| Formula | Space group | Theory | Remark | Result |
|---|---|---|---|---|
| PbGeTeSe | R3m, no. 160 | r²SCAN+rVV10 | - | volume of the conventional unit cell (hexagonal axes, Z = 6) 678.7 Å³; volume per atom 28.28 Å³ |
| Hf3Te | C2/m | DFT (r2SCAN) | - | volume of the conventional unit cell (32 atoms) 867.2 Å³; volume per atom 27.10 Å³ |
| Mn2AuTe6 | P21/c, no. 14 | DFT (r2SCAN) | - | volume of the conventional unit cell (Z = 4) 995.8 Å³ |
| Ta5Pd2 | I4/mmm | DFT (r2SCAN) | - | volume of the conventional unit cell (Z = 2) 239.1 Å³ |
| FeB-type TiSi | - | DFT (PBEsol) | - | volume of the conventional unit cell 116.1 Å³; number of formula units Z 4; volume per atom 14.51 Å³ |
| CsCl-type AgF | - | DFT (r2SCAN) | - | volume of the conventional unit cell 26.44 Å³; number of formula units Z 1 |
| L12 TiPt3 | Pm-3m | r²SCAN+rVV10 | - | volume of the conventional unit cell 60.04 Å³; number of formula units Z 1; volume per atom 15.01 Å³ |
| KSrCO3F | P-6m2 | DFT (PBEsol) | - | volume of the conventional unit cell 110.9 Å³; number of formula units Z 1 |
| MgCu2Zn4 | R-3m, no. 166 | DFT (PBEsol) | - | volume of the conventional unit cell (hexagonal axes) 287.4 Å³; number of atoms in the cell 21 |
| In2Al2N3As | Pmm2 | DFT (r2SCAN) | - | volume of the conventional unit cell (Z = 1) 122.7 Å³; volume per atom 15.34 Å³ |
| Cs2AuScI6 | P4/mmm, no. 123 | r²SCAN+rVV10 | - | volume of the conventional unit cell 404.1 Å³; number of formula units Z 1 |
| NaCl-type HoN | - | DFT (PBEsol) | not the ground state | volume of the conventional unit cell (8 atoms) 111.1 Å³; volume per atom 13.89 Å³ |
| Ga3Se2S | Cm, no. 8 | PBE+D3(BJ) | - | volume of the conventional unit cell (Z = 4) 566.6 Å³ |
| Nb2WMoO8 | Pmmm | PET-OMat-S (machine-learned potential) | doubtful: it relaxed to a cell whose proportions differ from the given one's by over 8% | volume of the conventional unit cell 148.9 Å³; number of formula units Z 1 |
| PdPt2Te6 | P-31m | r²SCAN+rVV10 | - | volume of the conventional unit cell 223.6 Å³; number of formula units Z 1 |
| LiScAl2O5 | Cmcm, no. 63 | DFT (r2SCAN) | - | volume of the conventional unit cell (36 atoms) 311.8 Å³ |
| SnSi5C6 | P31m | DFT (PBE) | - | volume of the conventional unit cell 136.5 Å³; number of atoms in the cell 12 |
| RbLiWO4 | I-4, no. 82 | r²SCAN+D3(BJ)-ATM | - | volume of the conventional unit cell 255.5 Å³; number of atoms in the cell 14; volume per atom 18.25 Å³ |
| Cu2ZnSnTe3Se | Cm, no. 8 | DFT (r2SCAN) | - | volume of the conventional unit cell (16 atoms) 435.4 Å³ |
| YSc2In2N5 | Immm, no. 71 | DFT (PBEsol) | - | volume of the conventional unit cell 248.1 Å³; number of formula units Z 2 |
| BaSnGe | P3m1, no. 156 | DFT (r2SCAN) | - | volume of the conventional unit cell 96.06 Å³; number of formula units Z 1; volume per atom 32.02 Å³ |
| vacancy-ordered double perovskite Cs2PtCl6 | Fm-3m | DFT (r2SCAN) | - | volume of the conventional unit cell (36 atoms) 1098 Å³ |
| Fe2PtCo | Pmmm, no. 47 | PET-OMat-S (machine-learned potential) | - | volume of the conventional unit cell 50.99 Å³; number of atoms in the cell 4 |
| SiOI2 | C2, no. 5 | r²SCAN+rVV10 | - | volume of the conventional unit cell 531.8 Å³; number of formula units Z 4; volume per atom 33.24 Å³ |
| delafossite LaCuO2 | - | PBEsol+U | - | volume of the conventional unit cell (hexagonal axes) 211.3 Å³; number of atoms in the cell 12 |
| Ba2CaB2Se3S3 | P1, no. 1 | DFT (r2SCAN) | - | volume of the conventional unit cell (Z = 1) 285.3 Å³ |
| NaSc2S3 | C2/m, no. 12 | DFT (r2SCAN) | - | volume of the conventional unit cell (24 atoms) 449.8 Å³ |
| K2In2AsP | P-1, no. 2 | PET-MAD-S 1.6+D3(BJ) (machine-learned potential) | - | volume of the conventional unit cell (12 atoms) 353.1 Å³; volume per atom 29.42 Å³ |
| Ag3NbTe2S2 | Cmm2 | DFT (PBE) | - | volume of the conventional unit cell (Z = 2) 488.5 Å³ |
| Ca5Ge3 | I4/mcm | DFT (r2SCAN) | - | volume of the conventional unit cell 875.8 Å³; number of atoms in the cell 32 |
| MgMnZn6 | Pmm2, no. 25 | DFT (r2SCAN) | - | volume of the conventional unit cell (Z = 1) 118.7 Å³ |
| Cs2NiF6 | Fm-3m, no. 225 | r²SCAN+U | - | volume of the conventional unit cell (Z = 4) 703.4 Å³; volume per atom 19.54 Å³ |